Nb6SbAl (Pm-3), same cell size and shape as Nb6WAl by TASK -> near-Fermi-level density of states (DOS, window half-width ≈ 0.2 eV) 1.169 states/eV per atom
ZnYPd2 (P4/mmm) by HSE06 (remark: without LO-TO splitting) -> maximum zone-center phonon frequency (no LO-TO splitting) 215 cm^-1
half-Heusler MnNiAs by r²SCAN -> saturation magnetization 1.06 T, Fermi-level spin polarization 81 %
Rb2PbZnCl6 (R-3) by r²SCAN+rVV10 shifted to the HSE06 gap -> direct absorption edge (α = 1 μm⁻¹) 4.51 eV, calculated optical absorption onset relative to E_g 0.71 eV, direct absorption edge (α = 10 μm⁻¹) 4.52 eV, 589 nm absorption coefficient due to k-conserving transitions 0.00 per μm, theoretical maximum power conversion efficiency of a 0.5 μm thick solar cell from direct absorption 0.0 %
Pb5Ti5O14 (P1), V_Ti, 1a position (0.62, 0.96, 0.8), optimal growth conditions for forming this defect by r²SCAN with HSE06 band edges (remark: further charges may be stable; Its formation energy is below zero at every Fermi level, so either the crystal takes up this defect in bulk, or a competing phase that would limit it isn't listed) -> E_form (E_F at midgap) -2.72 eV
PbH2CdO2Cl2 (P3m1) by GW (G0W0@HSE06) -> calculated direct gap E_g,dir 5.319 eV
Ag2ZnSnTe3S (Cm) by r²SCAN+rVV10 -> cell volume per atom 29.1 A^3/atom
eulytine (Bi4Si3O12) by rVV10 -> c33 146 GPa, c44 48.1 GPa, c66 48.1 GPa
ZrO2 (P42/nmc), Cl on O's site by r²SCAN with HSE06 band edges (remark: further charges may be stable) -> no. of unpaired electrons for defect charge +1 0.00, no. of unpaired electrons for defect charge 0 1
Fe5Al2C3 (R-3m) by SevenNet-l3i5 (machine-learned potential) -> bulk modulus B_0 181 GPa
Hg3Se2F2 (I213) by GW (G0W0@HSE06) -> calculated bandgap energy 3.45 eV
Ti5GaSi2 (I4/mcm), V_Ti^{×} (11-fold site), periodic cell with 32 atoms by HSE06 -> near-Fermi-level density of states (DOS, window half-width ≈ 0.4 eV) 0.767 states/eV per atom
Sr2ZnO3 (C2/c), (001) surface, 5.9 Å film by HSE12s -> surface electron affinity 2.06 eV
BaNbNiAs2 (I-4m2), Ni_i^{×}, periodic cell with 25 atoms by r²SCAN+rVV10 -> near-Fermi-level density of states (DOS, window half-width ≈ 0.4 eV) 0.462 states/eV per atom
Sr(NH3)2Br2 (C2/m) by r²SCAN+rVV10 -> electron mass 27° off the [10−1] direction 0.40 m_e, electron mass 15° off the [101] direction 0.43 m_e, m_e* along b 0.44 m_e
LiTlHg2I6 (R-3) by r²SCAN+rVV10 -> calculated bandgap energy 2.23 eV